First-principles data

compound; symmetry; case; method; remark; result
Ca4MgIn3; No. 166; Ga_In (14-fold site), 1 in 12; r2SCAN; -; density of states within about 0.4 eV of the Fermi energy 0.457 states/eV per atom
Nb2W3MoC6; No. 25; P_C (site 4 of 6), 16.7% P; MS1; -; density of states within about 0.4 eV of the Fermi energy 0.345 states/eV per atom
Hf3CoSi3; No. 12; Ge_Si (next to 3 Co, 5 Hf and 1 Si), 1 in 18; HSE06; -; density of states within about 0.4 eV of the Fermi energy 0.350 states/eV per atom
Ta2W2S7Te; No. 1; V_Ta⁰ (4-fold site), 24-atom cell; r2SCAN; -; density of states within about 0.4 eV of the Fermi energy 0.354 states/eV per atom
ScFeAl5; No. 123; V_Al⁰ (11-fold site), 28-atom cell; r2SCAN; doubtful: the average over energy may be far from the value at the Fermi level itself, and can even change the other way; density of states within about 0.4 eV of the Fermi energy 0.453 states/eV per atom
Y6Au4AlGa; Fmmm; -; HSE06; -; density of states within about 0.4 eV of the Fermi energy 0.423 states/eV per atom
TiNb3S8; No. 12; -; HISS; -; density of states within about 0.4 eV of the Fermi energy 0.358 states/eV per atom
Co2NiAl3; No. 65; -; PBEsol; -; "density of states within about 0.4 eV of the Fermi energy 0.524 states/eV per atom; spin polarization P close to the Fermi level 10.27 %; GH 80.66 GPa; E_Hill 210.4 GPa; largest atomic spin magnetic moment 0.402 μ_B; Poisson's ratio (Hill) 0.304"